First-principles data

PBEsol gives GaBPSb in P3m1, no. 156 (remark: doubtful) a total (electronic + ionic) dielectric constant of 12.3.